DFT results

Task: estimate the r²SCAN+rVV10 result for P41212 Ti5Si4(001) on Ia-3 AgSbF6(100).
Answer: shortest distance across 1.90 Å and interface dipole -1.38 eV

Q: What does r2SCAN give for Rb2TiF6 [P63mc]?
A: The nearest neighbours (Ti–F) is 1.87 Å and the nearest neighbours (Rb–F) is 2.94 Å.